Ag1 Sb1 Zr1 in No. 62 / DFT-r2SCAN / B_0: 102 GPa